DFT results

tetragonal Pd₂ZnIn (#123) by r²SCAN -> elastic constant C11 156 GPa, elastic constant C12 140 GPa, elastic constant C13 140 GPa, elastic constant C33 159 GPa, elastic constant C44 67.5 GPa, elastic constant C66 59.1 GPa
orthorhombic Sr₂P (#64) by r2SCAN+rVV10 (remark: elastically unstable) -> elastic constant C11 48.6 GPa, elastic constant C12 14.4 GPa, elastic constant C13 6.1 GPa, elastic constant C22 47.0 GPa, elastic constant C23 3.1 GPa, elastic constant C33 27.1 GPa
triclinic C₁₆H₁₁N₃ (#2) by r2SCAN+rVV10 -> elastic constant C24 -2.2 GPa, elastic constant C25 0.0 GPa, elastic constant C26 -2.6 GPa, elastic constant C34 4.4 GPa, elastic constant C35 -0.5 GPa, elastic constant C36 1.4 GPa
monoclinic Au₅Zn₂Al₂ (#12) by r²SCAN -> elastic constant C44 9.9 GPa, elastic constant C55 35.1 GPa, elastic constant C66 36.1 GPa, elastic constant C15 10.4 GPa, elastic constant C25 -16.4 GPa, elastic constant C35 -11.3 GPa
C20H20I3N4O2Re (P-1) by r2SCAN+rVV10 -> elastic constant C11 18.8 GPa, elastic constant C12 9.9 GPa, elastic constant C13 4.4 GPa, elastic constant C22 12.5 GPa, elastic constant C23 7.1 GPa, elastic constant C33 22.3 GPa
cubic Fe₂AlGe (#225) by r²SCAN -> elastic constant C11 248 GPa, elastic constant C12 57.9 GPa, elastic constant C44 121 GPa
cubic DyRh₃C (#221) by r²SCAN -> elastic constant C11 332 GPa, elastic constant C12 159 GPa, elastic constant C44 81.2 GPa
Sn5S6 (C2/m) by r2SCAN+rVV10 -> elastic constant C44 34.1 GPa, elastic constant C55 32.8 GPa, elastic constant C66 22.6 GPa, elastic constant C15 -16.7 GPa, elastic constant C25 12.1 GPa, elastic constant C35 -7.9 GPa
Sr2EuSbO6 (P21/c) by r²SCAN -> elastic constant C11 220 GPa, elastic constant C12 109 GPa, elastic constant C13 88.7 GPa, elastic constant C22 216 GPa, elastic constant C23 88.3 GPa, elastic constant C33 232 GPa
Ruddlesden-Popper Sr₂MnO₄ by r2SCAN+U -> elastic constant C11 267 GPa, elastic constant C12 76.7 GPa, elastic constant C13 75.6 GPa, elastic constant C33 249 GPa, elastic constant C44 72.0 GPa, elastic constant C66 101 GPa
triclinic C₁₈H₁₈Bi₂Br₆S₄ (#2) by r2SCAN+rVV10 -> elastic constant C24 0.5 GPa, elastic constant C25 -0.4 GPa, elastic constant C26 0.1 GPa, elastic constant C34 1.1 GPa, elastic constant C35 -4.7 GPa, elastic constant C36 -3.1 GPa
triclinic V₄Mo₂O₁₃ (#1) by r2SCAN+U -> elastic constant C11 144 GPa, elastic constant C12 45.5 GPa, elastic constant C13 38.3 GPa, elastic constant C22 113 GPa, elastic constant C23 29.5 GPa, elastic constant C33 159 GPa
orthorhombic W₃CoB₃ (#63) by r²SCAN -> elastic constant C11 591 GPa, elastic constant C12 248 GPa, elastic constant C13 244 GPa, elastic constant C22 640 GPa, elastic constant C23 192 GPa, elastic constant C33 650 GPa
cubic Sc₂MgIn (#225) by r²SCAN -> elastic constant C11 73.9 GPa, elastic constant C12 60.0 GPa, elastic constant C44 69.0 GPa
orthorhombic Ag₂CdGeS₄ (#31) by r²SCAN -> elastic constant C11 77.1 GPa, elastic constant C12 47.3 GPa, elastic constant C13 40.5 GPa, elastic constant C22 80.8 GPa, elastic constant C23 50.0 GPa, elastic constant C33 99.9 GPa
orthorhombic TaCo₆Al₅ (#65) by r²SCAN -> elastic constant C44 135 GPa, elastic constant C55 140 GPa, elastic constant C66 80.1 GPa
monoclinic BaBiCuSe₃ (#11) by r2SCAN+rVV10 -> elastic constant C44 20.3 GPa, elastic constant C55 19.5 GPa, elastic constant C66 40.8 GPa, elastic constant C15 -3.2 GPa, elastic constant C25 -2.6 GPa, elastic constant C35 0.5 GPa
La2AgAlS5 (Cmc21) by r²SCAN -> elastic constant C11 147 GPa, elastic constant C12 50.4 GPa, elastic constant C13 49.7 GPa, elastic constant C22 77.2 GPa, elastic constant C23 48.8 GPa, elastic constant C33 96.2 GPa
Pd5SnAs (P4/mmm) by r²SCAN -> elastic constant C11 205 GPa, elastic constant C12 141 GPa, elastic constant C13 136 GPa, elastic constant C33 206 GPa, elastic constant C44 50.3 GPa, elastic constant C66 36.2 GPa
tetragonal TaPt₅Zn₄ (#123) by r²SCAN -> elastic constant C11 354 GPa, elastic constant C12 110 GPa, elastic constant C13 168 GPa, elastic constant C33 255 GPa, elastic constant C44 94.4 GPa, elastic constant C66 61.3 GPa
Li3NbO4 (C2/m) by r²SCAN -> elastic constant C46 37.2 GPa
tetragonal Na₅Y₄Si₄O₁₆F (#82) by r²SCAN -> elastic constant C16 -6.9 GPa
monoclinic Y₅Mg (#8) by r²SCAN -> elastic constant C46 0.0 GPa
TaNbCSe2 (P3m1) by r2SCAN+rVV10 -> elastic constant C11 265 GPa, elastic constant C12 51.5 GPa, elastic constant C13 19.0 GPa, elastic constant C33 70.3 GPa, elastic constant C44 19.3 GPa, elastic constant C14 0.1 GPa